DFT results

| Crystal | Symmetry | Case | Theory | Minimum PBEsol ω_opt at Γ (< 0 if imaginary) [cm-1] | Highest Γ-point phonon frequency without LO-TO splitting (PBEsol) [cm-1] | Lowest phonon frequency at cell-doubling q-points (PBEsol, negative if imaginary) [cm-1] | Largest imaginary phonon frequency from PBEsol (shown as negative, 0 if none) [cm-1] | PBEsol highest phonon frequency ω_max [cm-1] | Average phonon frequency (PBEsol) [cm-1] |
|---|---|---|---|---|---|---|---|---|---|
| hexagonal CdRbSb | P-6m2, No. 187 | element: Rb | PBEsol, harmonic | 46 | 165 | 28 | 0 | 174 | 82 |